DFT results

- tetragonal MgAu$_{2}$Zn (space group P4/mmm, no. 123): r2SCAN meta-GGA mean Mg Bader volume 5.5 Å3, mean Au Bader volume 24.3 Å3, mean Zn Bader volume 11.9 Å3
- a-ZrO$_{2}$–largely disordered Cd$_{3}$Pt interface: r2SCAN meta-GGA (remark: a learned potential made the glass) work function Φ of the detached electrode 3.962 eV, ideal work of separation with unrelaxed surfaces 1.059 J/m^2
- monoclinic KNpI$_{6}$ (space group C2/m, no. 12): r2SCAN+rVV10 net magnetization 0.00 μB/atom
- Ti5NbC3N3 (space group P3m1), O substituting for N (site 3 of 3), 1 in 12: HSE06 hybrid DFT density of states within about 0.4 eV of the Fermi energy 0.268 states/eV per atom